PET-MAD-S 1.6 (machine-learned potential) run on D0a NbNi₃ finished: unit cell volume = 96.51 Å³, number of atoms in the cell = 8, volume per atom = 12.06 Å³
HSE06+D3 run on RbVCl₃ (P6₃/mmc, #194) finished: unit cell volume = 245.4 Å³, number of atoms in the cell = 10
PET-OMAD-S (machine-learned potential) run on TaS₂ (P4₂/mnm, #136) finished: cell volume V = 117.0 Å³, number of formula units Z = 2
DFT (r2SCAN) run on WReO₄ (P2/c, #13) finished: cell volume V = 127.4 Å³, number of formula units Z = 2
DFT (r2SCAN) run on Ag2CuIn (I-4m2) finished: cell volume = 135.1 Å³, number of formula units Z = 2
r2SCAN+rVV10 run on InGa₂As₃ (Cc, #9) finished: unit cell volume (24 atoms) = 581.5 Å³
DFT (r2SCAN) run on LaRh₂Si₂ (I4/mmm, #139) finished: volume of the unit cell (Z = 2) = 176.2 Å³, volume per atom = 17.62 Å³
revTPSS run on Ti₄CrC₅ (R3̄m, #166) finished: unit cell volume (hexagonal axes, 30 atoms) = 291.6 Å³
DFT (r2SCAN) run on NaBaMnRuO₆ (F4̄3m, #216) finished: unit-cell volume = 460.0 Å³, number of atoms in the cell = 40, volume per atom = 11.50 Å³
PET-OMAD-S (machine-learned potential) run on SnSi₇C₈ (R3m, #160) finished: unit cell volume (hexagonal axes) = 528.1 Å³, number of formula units Z = 3
DFT (r2SCAN) run on TaNb2N3 (P63/mmc) finished: unit-cell volume = 127.6 Å³, number of formula units Z = 2
DFT (LDA) run on Si2GeSn (P3m1) finished: cell volume = 94.02 Å³, number of formula units Z = 1